Simulation summary

formula  symmetry  method  result
RuAuF6  P-31c  BEEF-vdW  largest spin moment on one atom 1.939 μB
Al5Sn  Cmmm  PET-MAD-S 1.6 (machine-learned potential)  lowest optical phonon at the zone centre (negative if imaginary) 57.60 cm⁻¹